1. Pd5Ni2Sb (space group I4/mmm): PBEsol+DMFT coefficient of the T-linear term in the electronic heat capacity 109.52 mJ/(mol K²)
2. Ni₇CuN₂ (space group P4/mmm): PBEsol+DMFT coefficient of the T-linear term in the electronic heat capacity 50.42 mJ/(mol K²)